Computed values

With DFT-PBEsol, we obtain for InSiP (R3m, #160) an enthalpy of formation of -0.09 eV per atom.
Calculations on NiScGaO4 (Imma, #74) (600 K) with r2SCAN+U yield a 50% thermal conductivity accumulation frequency of 75 1/cm and a 90% thermal conductivity accumulation frequency of 200 1/cm.
With DFT-r2SCAN, we obtain for VWP4 (Cm, #8) a mean atomic spin moment of vanadium including its induced spin density of 0.57 μB.
Calculations on La6MgAl5 (Cmmm, #65) with DFT-r2SCAN yield a principal EFG component Vzz at the Mg site of 0.20 ×10²¹ V/m², a ηQ(Mg) of 0.99, an absolute value of eQV_zz/h at the magnesium nucleus of 0.979 MHz and a highest Mg NQR frequency of 0.259 MHz.
Calculations on Pt9AgZn2 (P4/mmm) with DFT-r2SCAN yield a Pt–Zn nearest-neighbor distance of 2.73 Å, a Pt–Pt nearest-neighbor distance of 2.74 Å and a Pt–Ag nearest-neighbor distance of 2.78 Å.
With DFT-r2SCAN, we obtain for HgP2 (Pna21, #33) an E_nonpolar − E_polar of 144 meV atom⁻¹.
Calculations on CuMg2(PO4)2 (P-1, #2) (300 K) with DFT-r2SCAN yield a phonon thermal conductivity along the a axis of 15 W/(m K), a lattice thermal conductivity κl in the b direction of 12 W/(m K) and a κph ∥ c of 11 W/(m K).
Calculations on YAgZn2 (Cmcm, #63) with DFT-r2SCAN yield an interband contribution to ε2 at 3 eV of 9.8 and an interband contribution to ε2 at 5 eV of 6.3.
With DFT-r2SCAN, we obtain for YB (R-3m) a compression modulus of 82 GPa.
With MACE-MPA-0 (machine-learned potential), we obtain for MnCr2SiSe6 (R3, #146) (-2% (0001) biaxial strain) an E_strained − E_unstrained of 6.461 meV atom⁻¹ and an average in-plane stress (tensile positive) of -2.589 GPa.
Calculations on K2H2P2O6·H2O (P21/c) with DFT-r2SCAN yield a distance to the convex hull of 52 meV atom⁻¹, an E_coh per atom of 4.33 eV per atom and a mass per unit volume of 2.16 g/cm³.
Calculations on Cu2ZnHfS4 (I-42m, #121) with DFT-r2SCAN yield a frequency of the most intense Raman mode of 373 1/cm, a percentage of the total Raman spectral area in the strongest line of 33, a Raman efficiency (strongest line) of 1500 ×10⁻⁹ per cm per sr, a sum of the scattering efficiencies of all Raman lines of 4600 ×10⁻⁹ per cm per sr and a Tr(ε∞)/3 of 7.48.
With DFT-r2SCAN, we obtain for Sc3Pd4Zn4 (Immm, #71) a reflectivity for light of wavelength 450 nm of 51 %, a reflectivity for light of wavelength 550 nm of 62 %, a reflectivity for light of wavelength 633 nm of 66 % and a reflectivity for light of wavelength 650 nm of 67 %.
With BEEF-vdW, we obtain for the (001) face of Ti2Sn (I4/mmm, #139) (film 4.5 angstroms in thickness) a N(E) within ~0.2 eV of EF of 1.965 states/eV per atom.
Calculations on Pd4Ga3 (R-3, #148) with DFT-r2SCAN yield an enthalpy of formation of -0.61 eV per atom.
With r2SCAN+U shifted to the HSE06 gap, we obtain for Ba4SrU3O12 (C2) a refractive index along a* (λ = 589 nm) of 2.01, a refractive index along the c axis at 589 nm of 2.09 and a refractive index nb at 589 nm of 2.10.